According to r2SCAN, harmonic, at constant volume, Sn₃SiO₈ (Immm) (element: Si) has a Cv (r2SCAN, harmonic, T = 298 K) of 211 J/(mol K).

At the DFT-r2SCAN level, EuHfS3 (Pnma) shows a lattice vibrational entropy at 50 K of 22.5 J/(mol K), a lattice vibrational entropy at 100 K of 61.5 J/(mol K), a lattice vibrational entropy at 200 K of 126.0 J/(mol K), a lattice vibrational entropy at 298 K of 170.5 J/(mol K), a lattice vibrational entropy at 600 K of 254.0 J/(mol K) and a lattice vibrational entropy at 1000 K of 317.0 J/(mol K).

At the r2SCAN+rVV10 level, BiSnIn (I4mm) shows an energy above the ground-state hull of 154 meV per atom, a crystal binding energy relative to isolated atoms of 2.76 eV per atom, a N(EF) of 0.51 per eV per atom, a Sommerfeld parameter γ from the bare DOS at EF of 3.57 mJ/(mol K²), a density of 8.77 g/cm³ and a heat of formation with spin-orbit effects included of 0.129 eV per atom.

At the DFT-r2SCAN level, Y2Ir5P2 (P4/mmm) shows an energy above the ground-state hull of 11 meV per atom, a crystal binding energy relative to isolated atoms of 6.59 eV per atom, a N(EF) of 0.30 per eV per atom, a Sommerfeld parameter γ from the bare DOS at EF of 6.30 mJ/(mol K²), a density of 13.75 g/cm³ and a heat of formation with spin-orbit effects included of -0.942 eV per atom.

At the DFT-r2SCAN level, Ca2HfPt7As3 (I-4m2) shows an energy above the ground-state hull of 5 meV per atom, a crystal binding energy relative to isolated atoms of 5.52 eV per atom, a N(EF) of 0.29 per eV per atom, a Sommerfeld parameter γ from the bare DOS at EF of 9.0 mJ/(mol K²), a density of 12.81 g/cm³ and a heat of formation with spin-orbit effects included of -0.961 eV per atom.

At the DFT-r2SCAN level, B2 ZnAu shows an energy above the ground-state hull of 11 meV per atom, a crystal binding energy relative to isolated atoms of 2.67 eV per atom, a N(EF) of 0.23 per eV per atom, a Sommerfeld parameter γ from the bare DOS at EF of 1.08 mJ/(mol K²), a density of 13.96 g/cm³ and a heat of formation with spin-orbit effects included of -0.227 eV per atom. When it is measured, the formation enthalpy is -46.1 kJ/mol (298 K).

At the r2SCAN+rVV10 level, C₂H₄O₂ (Pna2₁) shows a molar heat capacity at constant volume at 50 K of 24.0 J/(mol K), a molar heat capacity at constant volume at 100 K of 44.0 J/(mol K), a molar heat capacity at constant volume at 200 K of 62.4 J/(mol K), a molar heat capacity at constant volume at 298 K of 78.4 J/(mol K), a molar heat capacity at constant volume at 600 K of 120.8 J/(mol K) and a molar heat capacity at constant volume at 1000 K of 152.8 J/(mol K).

At the r2SCAN+rVV10 level, Ga₂BaAs₂ (P2₁/c) shows a lattice vibrational entropy at 50 K of 27.0 J/(mol K), a lattice vibrational entropy at 100 K of 74.0 J/(mol K), a lattice vibrational entropy at 200 K of 145.0 J/(mol K), a lattice vibrational entropy at 298 K of 191.5 J/(mol K), a lattice vibrational entropy at 600 K of 276.5 J/(mol K) and a lattice vibrational entropy at 1000 K of 340.0 J/(mol K).

At the DFT-r2SCAN level, Y₅Si₄ (Pnma) shows an energy above the ground-state hull of 12 meV per atom, a crystal binding energy relative to isolated atoms of 5.20 eV per atom, a N(EF) of 0.70 per eV per atom, a Sommerfeld parameter γ from the bare DOS at EF of 14.76 mJ/(mol K²) and a density of 4.40 g/cm³. Experiment gives Y5Si4 (phase not stated) a density of 4.51 g/cm³ (X-ray).

At the DFT-r2SCAN level, RuLaH₅ (P2₁/m) shows an energy above the ground-state hull of 0.0 meV per atom, a crystal binding energy relative to isolated atoms of 3.63 eV per atom, a N(EF) of 0.17 per eV per atom, a Sommerfeld parameter γ from the bare DOS at EF of 2.87 mJ/(mol K²) and a density of 6.14 g/cm³.

At the DFT-r2SCAN level, Au₂IrLa₅ (Pbam) shows an energy above the ground-state hull of 16 meV per atom, a crystal binding energy relative to isolated atoms of 4.93 eV per atom, a N(EF) of 1.01 per eV per atom, a Sommerfeld parameter γ from the bare DOS at EF of 19.12 mJ/(mol K²), a density of 8.82 g/cm³ and a heat of formation with spin-orbit effects included of -0.740 eV per atom.

According to DFT-r2SCAN, AlCo₂Tb₂ (Immm) has an energy above the ground-state hull of 12 meV per atom, a N(EF) of 0.70 per eV per atom, a Sommerfeld parameter γ from the bare DOS at EF of 8.25 mJ/(mol K²), a density of 8.19 g/cm³ and a total magnetization excluding 4f moments of 0.00 μB per formula unit.

According to DFT-r2SCAN, Ag₆Sr₂P₅ (I4/mmm) has an energy above the ground-state hull of 81 meV per atom, a crystal binding energy relative to isolated atoms of 3.29 eV per atom, a N(EF) of 0.19 per eV per atom, a Sommerfeld parameter γ from the bare DOS at EF of 5.7 mJ/(mol K²) and a density of 6.32 g/cm³.

According to DFT-r2SCAN, Nb2SnC MAX phase (P63/mmc) has an energy above the ground-state hull of 0.0 meV per atom, a crystal binding energy relative to isolated atoms of 6.42 eV per atom, a N(EF) of 0.41 per eV per atom, a Sommerfeld parameter γ from the bare DOS at EF of 3.84 mJ/(mol K²), a density of 8.26 g/cm³ and a heat of formation with spin-orbit effects included of -0.487 eV per atom. Measurements on Nb2SnC (P63/mmc) find a Sommerfeld coefficient of 5.72 mJ/(mol K²) (MAX phase, low-temperature heat capacity) and a density of 8.4 g/cm³.

At the DFT-r2SCAN level, MnPtZn2 (Pmmn) shows an energy above the ground-state hull of 0.0 meV per atom, a crystal binding energy relative to isolated atoms of 3.46 eV per atom, a N(EF) of 0.28 per eV per atom, a Sommerfeld parameter γ from the bare DOS at EF of 2.64 mJ/(mol K²), a density of 11.14 g/cm³ and a heat of formation with spin-orbit effects included of -0.481 eV per atom.

According to DFT-r2SCAN, YAgAu (I4mm) has an energy above the ground-state hull of 0.0 meV per atom, a crystal binding energy relative to isolated atoms of 4.12 eV per atom, a N(EF) of 0.36 per eV per atom, a Sommerfeld parameter γ from the bare DOS at EF of 2.52 mJ/(mol K²), a density of 10.38 g/cm³ and a heat of formation with spin-orbit effects included of -0.656 eV per atom.